Calculated properties

With r2SCAN+rVV10 with HSE06 band edges, we obtain for Fm-3m ThP(100) on Cmc21 Gd3GaO6(110) (remark: this method failed a lab check: a barrier's change between two metals on one substrate; 4f levels left out) an electron injection barrier of 0.97 eV and a hole injection barrier of 4.35 eV. Calculations on a Zn-on-Ge substitution in zinc-blende Ge0.5Si0.5 with r2SCAN with HSE06 band edges (remark: further charges may be stable) yield a number of unpaired spins in charge state 0 of 0.00, a number of unpaired spins in charge state -1 of 1 and a number of unpaired spins in charge state -2 of 0.00. Calculations on triclinic CuAg3Hg2Si2S8 (P1) (at 1.5 GPa) with DFT-HSE06 yield an atomic volume of 21.3 Å^3/atom. Calculations on FeAl3Si2(110) [Pbcn] grown on K2MgH4(001) [I4/mmm] with r2SCAN+rVV10 (remark: this method failed a lab check: work of separation) yield a W_sep of 0.699 J m⁻². Calculations on PtCu4Au5 (P4/mmm) with DFT-r2SCAN yield a Drude plasma frequency of 7.11 eV, a root-mean-square Fermi velocity of 9.53 ×10⁵ m/s, a product of electrical resistivity ρ and carrier mean free path λ of 9.73 ×10⁻¹⁶ Ω m², a lowest plasma frequency ωp of 7.09 eV, a ħω_p (max) of 7.12 eV and a ρ0λ along the best axis of 8.94 ×10⁻¹⁶ Ω m². With r2SCAN+rVV10, we obtain for SnGe3Te4 (R3m) an energy above the hull (EAH) of 38 meV/atom, an atomisation energy per atom of 3.29 eV/atom, a D_calc of 6.10 g/cm³ and a heat of formation with spin-orbit effects included of -0.076 eV/atom. With DFT-r2SCAN, we obtain for the dilute limit of Cu doping in β-molybdenum diboride (remark: it replaces Mo; with a chemical potential of -1.35 eV for the replaced atom) a heat of solution with respect to the pure elemental solute of 1.11 eV. Calculations on cubic TiMnCoSi (F-43m) with DFT-r2SCAN yield a single-crystal elastic constant C11 of 456 GPa, a single-crystal elastic constant C12 of 131 GPa and a single-crystal elastic constant C44 of 149 GPa. With r2SCAN+rVV10, we obtain for PdSnTe3 (C2/m) a single-crystal elastic constant C44 of 17.6 GPa, a single-crystal elastic constant C55 of 7.3 GPa, a single-crystal elastic constant C66 of 8.0 GPa, a single-crystal elastic constant C15 of 1.6 GPa, a single-crystal elastic constant C25 of 0.0 GPa and a single-crystal elastic constant C35 of 1.2 GPa. With DFT-r2SCAN, we obtain for LaCuTeS (P21/c) a mean La Bader volume of 21.3 Å^3, a mean Cu Bader volume of 14.6 Å^3, a mean Te Bader volume of 33.9 Å^3 and a mean S Bader volume of 25.3 Å^3. With DFT-r2SCAN, we obtain for tetragonal HfRh6Sb (P4/mmm) a hafnium 5d density of states at the Fermi energy per eV per hafnium atom of 0.25, a rhodium 4d density of states at the Fermi energy per eV per rhodium atom of 0.55, an antimony 5s density of states at the Fermi energy per eV per antimony atom of 0.018 and an antimony 5p density of states at the Fermi energy per eV per antimony atom of 0.16. With DFT-PBEsol, we obtain for orthorhombic Ta3MoW4B4 (Amm2) a DOS near EF (about ±0.4 eV) of 0.421 states/eV per atom and a mixing enthalpy with respect to P4/mbm TaWB and P4/mbm MoWB of -5.023 meV/atom. Calculations on orthorhombic Rh2GeP (Pmc21) with DFT-r2SCAN yield an average interband ε₂ between 800 and 2500 nm of 10. With DFT-r2SCAN, we obtain for LaLuO3 (R-3) an optical permittivity ε_opt of 4.14, an ionic part of the relative permittivity of 14.5, an index of refraction of 2.03, a birefringence magnitude of 0.044, a sub-bandgap reflectance of 0.116 and an electronic part of the polarisability (αel) of 9.46 Å³ per formula unit. Calculations on hexagonal BaCo(CO3)F2 (P63) with r2SCAN+U yield an energy above the hull (EAH) of 11 meV/atom and a D_calc of 4.85 g/cm³. Calculations on hexagonal LaPt3Ge2 (P63/mmc) with DFT-r2SCAN yield an energy width ΔE of the hyperbolic window of 0.00 eV and an average interband ε₂ between 800 and 2500 nm of 32.